Co4CuGa5 (space group P4/mmm, #123), (110) facet, 6.0 Å thick by PBEsol+DMFT => Sommerfeld coefficient γ 40.26 mJ/(mol K²)
Ba3Mg2Ag4 (space group C2/m) by r2SCAN => energy above hull (E_hull) 34 meV per atom, cohesive energy 2.54 eV/atom, total density of states (TDOS) at EF 0.70 per eV per atom, bare linear specific-heat coefficient γb 14.94 mJ/(mol K²), theoretical density 5.34 g/cm³
vanadium metal (V) (space group Fm-3m, #225) by PBEsol+DMFT => Sommerfeld coefficient γ 5.370 mJ/(mol K²) [measured: V (Im-3m): Sommerfeld coefficient 9.2 mJ/(mol K²) (low temperature)]
Ag2SnTe3 (space group Cmc2_1, #36) by r2SCAN+rVV10 => molar heat capacity at constant volume at 50 K 82.8 J/(mol K), molar heat capacity at constant volume at 100 K 123.0 J/(mol K), molar heat capacity at constant volume at 200 K 141.6 J/(mol K), molar heat capacity at constant volume at 298 K 145.8 J/(mol K), molar heat capacity at constant volume at 600 K 148.8 J/(mol K), molar heat capacity at constant volume at 1000 K 149.4 J/(mol K)
Ni3AuSn2Bi (space group P1, #1) by PBEsol+DMFT => Sommerfeld coefficient γ 10.059 mJ/(mol K²)
VW2 (space group I4/mmm, #139) by PBEsol+DMFT => Sommerfeld coefficient γ 3.330 mJ/(mol K²)
CrBr3 (space group R-3) by r2SCAN+U+rVV10 => vibrational contribution to the entropy at 50 K 20.8 J/(mol K), vibrational contribution to the entropy at 100 K 56.4 J/(mol K), vibrational contribution to the entropy at 200 K 111.2 J/(mol K), vibrational contribution to the entropy at 298 K 148.0 J/(mol K), vibrational contribution to the entropy at 600 K 215.6 J/(mol K), vibrational contribution to the entropy at 1000 K 266.4 J/(mol K) [measured: standard entropy 160 J/(mol K) (298 K)]
FeAl6 by r2SCAN => volume change on formation from the elements -4.32 %, enthalpy of formation -86.8 kJ/mol, ΔE vs. competing phases -8.4 kJ/mol
LaYPdCu (space group Amm2, #38) by r2SCAN => energy above hull (E_hull) 20 meV per atom, cohesive energy 4.54 eV/atom, total density of states (TDOS) at EF 0.82 per eV per atom, bare linear specific-heat coefficient γb 7.76 mJ/(mol K²), theoretical density 6.96 g/cm³
In2Ga2TiN5 (space group R3m, #160), in the unit cell of In2Ga2AlN5 by PBEsol+DMFT => Sommerfeld coefficient γ 20.16 mJ/(mol K²)
CaY2Cu2 (space group P4/mbm, #127) by r2SCAN => energy above hull (E_hull) 102 meV per atom, cohesive energy 3.71 eV/atom, total density of states (TDOS) at EF 1.11 per eV per atom, bare linear specific-heat coefficient γb 13.05 mJ/(mol K²), theoretical density 4.72 g/cm³
Cu3Ni (space group R-3m, #166) by PBEsol+DMFT => Sommerfeld coefficient γ 6.828 mJ/(mol K²)